Calculated properties

Crystal; Space group; Theory; Remark; Mean sound velocity (Debye average) [km s⁻¹]; Longitudinal sound velocity along the fastest direction [km s⁻¹]; Slowest speed of sound in any crystal direction [km s⁻¹]; Longitudinal acoustic impedance of the polycrystalline aggregate [MRayl]; Cahill minimum thermal conductivity κ_min at room temperature [W/m-K]
tetragonal GdAuAl3; #129; r²SCAN; metallic, and in good metals electrons carry most of the heat; 2.65; 4.73; 2.02; 33.4; 0.66